We ran r²SCAN+rVV10 on monoclinic UOI₃ (C2/m, no. 12) and found that its energy above the ground-state hull is 0.0 meV atom⁻¹, its cohesive energy per atom is 4.31 eV/atom, its density ρ is 6.17 g/cc and its energy of formation including the spin-orbit interaction is -1.696 eV/atom.
We ran r2SCAN meta-GGA on monoclinic BaCa₄Rh (C2/c, no. 15) and found that its net spin moment is 0.1 μB/atom.
We ran HSE06 hybrid DFT on triclinic C₂₂H₂₄Eu₂O₁₆ (P1̄, no. 2) and found that its calculated band gap is 2.5 eV.
We ran optB88-vdW on rhombohedral Sr₄N₂HBr (R3̄m, no. 166) and found that its V/N is 22 Å³ per atom.